| Compound | Symmetry | System | Functional | Result |
|---|---|---|---|---|
| C2H8ClNS | P21/c | - | r2SCAN + SOC | valence-band spin splitting Δv 0.00 meV; spin-splitting coefficient αVB 0.00 eV Å; conduction-band spin splitting 0.00 meV; CB spin-splitting coefficient α 0.00 eV Å |
| Rh2CoSn | I4/mmm | - | r2SCAN | volume 14.7 Å^3/atom |
| PrZnSbO | P4/nmm | - | r2SCAN | crystallographic density Dx 6.75 g/cm3; E_hull (compound itself excluded from the hull) -56 meV per atom |
| Na2InTiS4 | P2/m | - | r2SCAN | modulus of the titanium nuclear quadrupole coupling e²Qq/h 46.4 MHz; highest ν_NQR(Ti) 9.94 MHz |
| YScAu2Ga2 | P-3m1 | (11-20) surface plane, 8.8 Å thick film | HSE06 | DOS within ~0.2 eV of EF 0.361 states/eV per atom |
| Sc6Pd5 | Immm | - | r2SCAN | computed bandgap energy 0.00 eV |
| hexagonal InGaO3 | - | O 1s core level, reference: IrO2, in space group 136 | r2SCAN | binding energy with respect to the top of the valence band 528.21 eV; XPS binding energy shift -1.79 eV; initial-state contribution to the core-level shift -3.36 eV; screening contribution to the core-level shift 1.56 eV |
| LaAlNpO6 | P-31c | - | r2SCAN | NN Al–O separation 1.93 Å; NN Np–O separation 2.06 Å; NN La–O separation 2.45 Å |
| Hf4CTe5 | C2/m | - | r2SCAN | centre of gravity of the occupied Te 5p states with respect to the Fermi energy -2.79 eV |
| CoBe | Pm-3m | - | r2SCAN | bulk modulus 208 GPa |
| Mg6AgGa2 | C2/m | - | r2SCAN | elastic constant C46 -10.9 GPa |
| Rb2CdSnSe4 | I-42m | - | r2SCAN+rVV10 | mh (∥ ab) 1.2 m₀; c-axis hole effective mass 1.4 m₀ |